Computed values

[r²SCAN] K2ZnSe2O6 (R-3m, No. 166), at 300 K: intragranular κ_lat along the a axis (grain size 100 nm) = 1.9 W/(m K), phonon thermal conductivity in the b direction inside one 100 nm grain = 1.9 W/(m K), lattice thermal conductivity along the c axis within a single 100 nm grain = 0.96 W/(m K)
[r²SCAN+U] SnNiMgO4 (Imma, No. 74), at 300 K: intragranular κ_lat along the a axis (grain size 100 nm) = 9.1 W/(m K), phonon thermal conductivity in the b direction inside one 100 nm grain = 13 W/(m K), lattice thermal conductivity along the c axis within a single 100 nm grain = 9.0 W/(m K)